Formula; Case; Functional; Remark; Transition level above valence band (+2/+1) [eV]; Transition level below conduction band (+2/+1) [eV]
rhombohedral germanium telluride; Zr substitutional on Ge; r²SCAN+rVV10 with HSE06 band edges; further charges may be stable; 0.53; 0.19